monoclinic Ba₃Sn₂P₄ [P2₁/c, #14] by derived from AMSET without the carriers' screening of phonons (r2SCAN's bands fitted to HSE06's, with spin-orbit coupling), and from the phonons' Boltzmann equation (r2SCAN+rVV10) → peak figure of merit with holes at 600 K for the lattice scaled from 300 K 0.121